Simulation summary

crystal	space group	functional	result
WMoB	Fmmm	r2SCAN	mean net atomic charge of W from Bader analysis 0.48 e; mean net atomic charge of Mo from Bader analysis 0.56 e; mean net atomic charge of B from Bader analysis -1.03 e
Ti3N	R-3c	r2SCAN	mean net atomic charge of Ti from Bader analysis 0.68 e; mean net atomic charge of N from Bader analysis -2.05 e